Calculated properties

tetragonal SrCa$_{2}$NSb in P4/mmm; PBEsol (remark: doubtful: the cell and its end members may not have kept one structure); ΔH$_{mix}$ relative to Ca$_{3}$NSb (Pm-3m) and Sr$_{3}$NSb (Pm-3m): 18.25 meV/atom